- Zn2Ru2SrC (P4/mmm): r²SCAN magnitude of the Ru quadrupole coupling constant 124 MHz, position of the highest-frequency peak in the ruthenium NQR spectrum 36.9 MHz, electric field gradient Vzz at Zn -5.57 ×10²¹ V/m², zinc electric field gradient (EFG) asymmetry parameter 0.00, magnitude of the Zn quadrupole coupling constant 16.4 MHz, position of the highest-frequency peak in the zinc NQR spectrum 4.93 MHz
- NbLiTeO6 (R3): r²SCAN magnitude of the Nb quadrupole coupling constant 3.38 MHz, position of the highest-frequency peak in the niobium NQR spectrum 0.564 MHz, electric field gradient Vzz at Te -1.12 ×10²¹ V/m², tellurium electric field gradient (EFG) asymmetry parameter 0.00
- Al2ZnTi3 (Cmmm): r²SCAN magnitude of the Al quadrupole coupling constant 9.08 MHz, position of the highest-frequency peak in the aluminum NQR spectrum 2.72 MHz
- Ni4Sc5Ge4Si2 (Immm): r²SCAN magnitude of the Ge quadrupole coupling constant 37.0 MHz, position of the highest-frequency peak in the germanium NQR spectrum 6.01 MHz, electric field gradient Vzz at Si 2.08 ×10²¹ V/m², silicon electric field gradient (EFG) asymmetry parameter 0.05
- Co2Sc2Si2C (C2/m): r²SCAN magnitude of the Co quadrupole coupling constant 26.1 MHz, position of the highest-frequency peak in the cobalt NQR spectrum 5.59 MHz, electric field gradient Vzz at Si 2.76 ×10²¹ V/m², silicon electric field gradient (EFG) asymmetry parameter 0.25, electric field gradient Vzz at C -3.08 ×10²¹ V/m², carbon electric field gradient (EFG) asymmetry parameter 0.47
- KLiNd2Mo4O16 (C2/c): r²SCAN magnitude of the Li quadrupole coupling constant 0.145 MHz, position of the highest-frequency peak in the lithium NQR spectrum 0.074 MHz
- Na2MnGeO4 (Pc): r2SCAN+U magnitude of the Ge quadrupole coupling constant 1.56 MHz, position of the highest-frequency peak in the germanium NQR spectrum 0.245 MHz
- TcNiO5 (C2/c): r2SCAN+U magnitude of the Tc quadrupole coupling constant 14.9 MHz, position of the highest-frequency peak in the technetium NQR spectrum 2.41 MHz
- Al4Ir3NiLa2 (P-4m2): r²SCAN magnitude of the Ni quadrupole coupling constant 1.20 MHz, position of the highest-frequency peak in the nickel NQR spectrum 0.601 MHz
- In2TlBr2Cl (I4/mmm): r2SCAN+rVV10 magnitude of the Cl quadrupole coupling constant 0.142 MHz, position of the highest-frequency peak in the chlorine NQR spectrum 0.071 MHz
- BaAgZnSb2 (I-4m2): r2SCAN+rVV10 magnitude of the Sb quadrupole coupling constant 205 MHz, position of the highest-frequency peak in the antimony NQR spectrum 58.3 MHz
- GdBaLiO3 (Cmcm): r²SCAN magnitude of the Ba quadrupole coupling constant 26.0 MHz, position of the highest-frequency peak in the barium NQR spectrum 14.3 MHz, electric field gradient Vzz at Gd 13.3 ×10²¹ V/m², gadolinium electric field gradient (EFG) asymmetry parameter 0.36, magnitude of the Gd quadrupole coupling constant 408 MHz, position of the highest-frequency peak in the gadolinium NQR spectrum 209 MHz
- ThOI (R-3m): r2SCAN+rVV10 magnitude of the O quadrupole coupling constant 0.255 MHz, position of the highest-frequency peak in the oxygen NQR spectrum 0.076 MHz, electric field gradient Vzz at I 7.57 ×10²¹ V/m², iodine electric field gradient (EFG) asymmetry parameter 0.00, magnitude of the I quadrupole coupling constant 126 MHz, position of the highest-frequency peak in the iodine NQR spectrum 37.8 MHz
- U2SbO2 (I4/mmm): r²SCAN magnitude of the O quadrupole coupling constant 0.293 MHz, position of the highest-frequency peak in the oxygen NQR spectrum 0.088 MHz
- AlGaCuNb (Pmmm): r²SCAN magnitude of the Cu quadrupole coupling constant 24.7 MHz, position of the highest-frequency peak in the copper NQR spectrum 12.5 MHz, electric field gradient Vzz at Ga 8.73 ×10²¹ V/m², gallium electric field gradient (EFG) asymmetry parameter 0.19, magnitude of the Ga quadrupole coupling constant 36.1 MHz, position of the highest-frequency peak in the gallium NQR spectrum 18.2 MHz
- La2Ni6Al (P-3m1): r²SCAN magnitude of the Ni quadrupole coupling constant 17.5 MHz, position of the highest-frequency peak in the nickel NQR spectrum 9.52 MHz, electric field gradient Vzz at Al -2.11 ×10²¹ V/m², aluminum electric field gradient (EFG) asymmetry parameter 0.00, magnitude of the Al quadrupole coupling constant 7.49 MHz, position of the highest-frequency peak in the aluminum NQR spectrum 2.25 MHz
- V2Pd8Ge (Immm): r²SCAN magnitude of the Ge quadrupole coupling constant 36.0 MHz, position of the highest-frequency peak in the germanium NQR spectrum 5.81 MHz
- Sn4In3MgBa2 (P-4m2): r²SCAN magnitude of the Mg quadrupole coupling constant 0.373 MHz, position of the highest-frequency peak in the magnesium NQR spectrum 0.112 MHz
- CoMgScY (P4mm): r²SCAN magnitude of the Co quadrupole coupling constant 7.12 MHz, position of the highest-frequency peak in the cobalt NQR spectrum 1.52 MHz
- Al4In3MgSr2 (P-4m2): r²SCAN magnitude of the Mg quadrupole coupling constant 6.44 MHz, position of the highest-frequency peak in the magnesium NQR spectrum 1.93 MHz
- Pd9CrSb2 (P4/mmm): r²SCAN magnitude of the Sb quadrupole coupling constant 11.9 MHz, position of the highest-frequency peak in the antimony NQR spectrum 3.56 MHz
- BiSb2As (R3m): r2SCAN+rVV10 magnitude of the As quadrupole coupling constant 37.5 MHz, position of the highest-frequency peak in the arsenic NQR spectrum 18.8 MHz
- KCdRuCl6 (P312): r2SCAN+rVV10 magnitude of the Cl quadrupole coupling constant 26.6 MHz, position of the highest-frequency peak in the chlorine NQR spectrum 14.7 MHz
- C32H28Br2N8O2 (P-1): r2SCAN+rVV10 magnitude of the Br quadrupole coupling constant 546 MHz, position of the highest-frequency peak in the bromine NQR spectrum 274 MHz